First-principles data

* tetragonal Ti2N(110)/monoclinic La2SiO5(100): r²SCAN+rVV10 with HSE06 band edges (remark: this method failed a lab check: a barrier's change between two metals on one substrate) electron injection barrier 1.43 eV, hole injection barrier 4.81 eV
* Pd(111) on Li2SiO3(100) (lithium metasilicate structure): r²SCAN+rVV10 with HSE06 band edges electron injection barrier 3.99 eV
* PdAs2 in contact with ZnO(0001): r²SCAN with HSE06 band edges (remark: this method failed its lab check) electron injection barrier -0.66 eV, hole injection barrier 3.16 eV
* B in place of Si at the interface of ZrSi2(010) on Si(001), 1.69×10¹⁴ per cm²: DFT-r2SCAN (remark: a lone dopant may differ; an idealized interface; this method failed its lab check) Schottky barrier height for electrons, φ_Bn 0.56 eV, p-type Schottky barrier height 0.22 eV
* VRh3 in contact with c-BN(001): r²SCAN with HSE06 band edges (remark: this method failed its lab check) electron injection barrier 3.41 eV, hole injection barrier 2.37 eV
* oxygen interstitial at the NiGe(212)/Ge(001) interface, 1.55×10¹⁴ cm⁻²: DFT-HSE06 (remark: another sort of site lies lower; an idealized interface; the same calculation in r2SCAN failed its lab check) Schottky barrier height for electrons, φ_Bn 0.59 eV, p-type Schottky barrier height 0.15 eV
* Cmcm SrSn(010) on Cmc21 BaMgF4(010): r²SCAN+rVV10 with HSE06 band edges (remark: this method failed a lab check: a barrier's change between two metals on one substrate) electron injection barrier 1.02 eV, hole injection barrier 8.45 eV
* orthorhombic RuB2(110)/cubic LiH(100): r²SCAN+rVV10 with HSE06 band edges (remark: this method failed a lab check: a barrier's change between two metals on one substrate) electron injection barrier 2.00 eV, hole injection barrier 1.97 eV
* monoclinic Ta2Te3(20-1)/orthorhombic SrCO3(101): r²SCAN+rVV10 with HSE06 band edges (remark: this method failed a lab check: a barrier's change between two metals on one substrate) electron injection barrier 4.22 eV, hole injection barrier 2.18 eV
* Cr3Si on Si(001), with segregated Ba: r²SCAN with HSE06 band edges (remark: this method failed its lab check) electron injection barrier 0.36 eV, hole injection barrier 0.76 eV
* CuZn in contact with diamond(111): r²SCAN with HSE06 band edges (remark: this method failed its lab check) electron injection barrier 4.76 eV, hole injection barrier 0.53 eV
* Au(111)/Ca-terminated CaZrO3(010): r²SCAN+rVV10 with HSE06 band edges electron injection barrier 2.94 eV
* Ca in contact with AlP(001): r²SCAN with HSE06 band edges (remark: this method failed a lab check: a barrier's change between two contacts on one III–V crystal; this method failed a lab check: a barrier's change between two nitrides or other such compounds on Si or Ge) electron injection barrier 0.03 eV, hole injection barrier 2.22 eV
* tetragonal Sn(100)/tetragonal ZnSnAs2(101), fit 2: r²SCAN+rVV10 with HSE06 band edges (remark: this method failed a lab check: a barrier's change between two metals on one substrate) electron injection barrier 0.535 eV, hole injection barrier 0.108 eV
* rhombohedral PdCoO2(0001)/tetragonal CaWO4(112), fit 3: r²SCAN+rVV10 with HSE06 band edges (remark: this method failed a lab check: a barrier's change between two metals on one substrate) electron injection barrier 0.980 eV, hole injection barrier 4.60 eV
* cubic Pt(100)/orthorhombic BiGaO3(100), fit 3: r²SCAN+rVV10 with HSE06 band edges (remark: this method failed a lab check: a barrier's change between two metals on one substrate) electron injection barrier 0.969 eV, hole injection barrier 1.97 eV
* rhombohedral PtCoO2(0001)/hexagonal K3P(0001): r²SCAN+rVV10 with HSE06 band edges (remark: this method failed a lab check: a barrier's change between two metals on one substrate) electron injection barrier -0.311 eV, hole injection barrier 1.18 eV
* hexagonal V2AlC(0001)/monoclinic HfS3(001): r²SCAN+rVV10 with HSE06 band edges (remark: this method failed a lab check: a barrier's change between two metals on one substrate) electron injection barrier 0.00 eV, hole injection barrier 1.94 eV
* monolayer h-BN on NbN(100): r²SCAN+rVV10 with HSE06 band edges electron injection barrier 1.265 eV, hole injection barrier 4.356 eV
* W(110)/InTaO4(−111): r²SCAN+rVV10 with HSE06 band edges electron injection barrier 1.92 eV
* tetragonal Nb5Se4(100)/orthorhombic Ca3GeO(121): r²SCAN+rVV10 with HSE06 band edges (remark: this method failed a lab check: a barrier's change between two metals on one substrate) electron injection barrier 0.96 eV, hole injection barrier -0.35 eV
* tetragonal Hf3Ge2(100)/tetragonal PrOI(001): r²SCAN+rVV10 with HSE06 band edges (remark: this method failed a lab check: a barrier's change between two metals on one substrate; 4f levels left out) electron injection barrier 0.75 eV, hole injection barrier 3.57 eV
* cubic LaPb3(110)/hexagonal AlN(11-20): r²SCAN+rVV10 with HSE06 band edges (remark: this method failed a lab check: a barrier's change between two metals on one substrate) electron injection barrier 2.53 eV, hole injection barrier 3.11 eV
* amorphous Hf2Y2O7 on top of InGaAs2: r²SCAN with hybrid band edges (remark: a learned potential made the glass; this method failed its lab check) ΔE_c (barrier for electrons) 2.88 eV, ΔE_v (barrier for holes) 2.784 eV
* Rh(001)/corundum-type In2O3(0001): r²SCAN+rVV10 with HSE06 band edges electron injection barrier -0.17 eV
* ZrOs2 in contact with 4H-SiC(000-1): r²SCAN with HSE06 band edges (remark: this method failed its lab check) electron injection barrier 1.84 eV, hole injection barrier 1.30 eV
* V3Pd in contact with AlSb(001): r²SCAN with HSE06 band edges (remark: this method failed its lab check) electron injection barrier 0.94 eV, hole injection barrier 0.63 eV
* P63/mmc Tb(0001) on P63mc AlN(10-10), fit 3: r²SCAN+rVV10 with HSE06 band edges (remark: this method failed a lab check: a barrier's change between two metals on one substrate; 4f levels left out) electron injection barrier 2.23 eV, hole injection barrier 3.42 eV
* TiSi in contact with InGaAs2(001): r²SCAN with HSE06 band edges (remark: this method failed a lab check: a barrier's change between two contacts on one III–V crystal; this method failed a lab check: a barrier's change between two nitrides or other such compounds on Si or Ge) electron injection barrier -0.13 eV, hole injection barrier 0.65 eV
* I41md NbAs(101) on R-3m RbSmS2(10-14), fit 3: r²SCAN+rVV10 with HSE06 band edges (remark: this method failed a lab check: a barrier's change between two metals on one substrate; 4f levels left out) electron injection barrier 0.551 eV, hole injection barrier 2.54 eV
* cubic LaCd(110)/orthorhombic P(010): r²SCAN+rVV10 with HSE06 band edges (remark: this method failed a lab check: a barrier's change between two metals on one substrate) electron injection barrier 0.26 eV, hole injection barrier 0.13 eV
* TiN(111)/GaN(10-10) contact with Ge_Ga at the interface, 3.03×10¹⁴ cm⁻²: DFT-r2SCAN (remark: a nearly equal site gives another shift; a lone dopant may differ; an idealized interface; this method failed its lab check on Si and Ge) Schottky barrier height for electrons, φ_Bn 0.37 eV, p-type Schottky barrier height 1.98 eV